First-principles data

LDA gives MgCdZn2S4 in P-42m, tetragonal (+2% (001) biaxial strain, out-of-plane dimension fixed) a lowest ω_opt(Γ) (< 0 if imaginary) of 72.07 cm^-1.
rVV10 gives CuSnS3 in R-3, rhombohedral (uniaxial strain ε = -2.25% along [0001]) (remark: without LO-TO splitting) a highest-frequency Γ mode without LO–TO splitting of 320 cm^-1.
r2SCAN+U gives TlPuTeO6 in Ima2 a convex hull distance ΔE_hull of 96 meV atom⁻¹ and a density of 7.22 g cm⁻³.
r2SCAN+rVV10 predicts that BaZnGeSe4 in Ama2, orthorhombic has a constant-volume specific heat capacity at 298 K of 0.281 J/g·K.
r²SCAN gives NbWIr2 in Pmmm, orthorhombic a theoretical bandgap of 0.00 eV.
r2SCAN+U gives the (010) surface plane of CoFeO(PO4) in Pnma, orthorhombic (top layer half a layer of Co, then O, from the bulk band edges) a VBM depth below vacuum of 6.89 eV.
HSE predicts that Nd on Cd's site in Ag2CdSnSeS3 in Cm (remark: 4f levels left out) has a (0/+) thermodynamic transition level above the valence band edge of 1.11 eV and a donor ionization energy (0/+) of 0.02 eV.
HSE06+SOC predicts that Bi2Te3 in C2/m has an undoped Seebeck coefficient along the third-best conducting direction at 300 K of 98 μV/K, an undoped Seebeck coefficient along the third-best conducting direction at 600 K of 56 μV/K and an undoped Seebeck coefficient along the third-best conducting direction at 900 K of 30 μV/K.
r²SCAN gives Ni2Cu3In in P6/mmm an unscreened Drude plasma energy of 5.23 eV, a lowest principal unscreened plasma frequency of 5.18 eV, a first (lowest) plasmon energy of 12.34 eV, a LSPR quality factor −ε′/ε″ (λ = 633 nm) of 0.25, a solar absorptance α_s (opaque) of 36 % and a T_lum (film thickness 10 nm) of 29 %.
GGA-PBEsol predicts that the (110) surface of Zr4FeGa in P4/mcc (13.7 Å film) has a work function of 3.23 eV.
HSE06+SOC predicts that p-type carriers in YPSe2S2 in P-1, triclinic has a peak τ-scaled power factor σS²/τ at 300 K of 9.3 ×10¹⁰ W/(m K² s), a peak τ-scaled power factor σS²/τ at 600 K of 18 ×10¹⁰ W/(m K² s) and a peak τ-scaled power factor σS²/τ at 900 K of 23 ×10¹⁰ W/(m K² s).
r²SCAN predicts that BaSrNi4Sn2 in P-6m2, hexagonal has a volume of 22.4 A^3/atom.
PBE0 predicts that Ge substituting for Al paired with Zr substituting for Al (GeAl–ZrAl) in wurtzite AlN has a metastable (+/2+) thermodynamic transition level above the valence band edge of 4.29 eV and a metastable (0/+) thermodynamic transition level above the valence band edge of 4.26 eV.
r2SCAN+SOC predicts that Fe5Ni4 in I4/mmm has a magnetocrystalline anisotropy constant of -0.93 MJ/m³, an E_MAE of -0.066 meV per magnetic atom and a magnetic polarization J (spin only) of 1.95 T.
r2SCAN+rVV10 shifted to the HSE06 gap predicts that Cs2LiTiSb2 in Ibam, orthorhombic has a theoretical onset–gap separation (E_onset − E_gap) of 0.03 eV, a direct absorption onset at α = 10 μm⁻¹ of 2.10 eV and a limiting efficiency of a 0.5-micrometre-thick solar cell based on the direct absorption spectrum of 28.3 %.
GGA-PBEsol gives BaCuInSn in R3m, rhombohedral an elastic stiffness coefficient c13 of 31.70 GPa, an elastic stiffness coefficient c33 of 58.76 GPa, an elastic stiffness coefficient c44 of 26.14 GPa, a Drude plasma energy ħω_p averaged over directions of 3.326 eV, a basal-plane Drude plasma energy ħω_p of 3.783 eV and a Drude ħω_p (c-axis component) of 2.139 eV.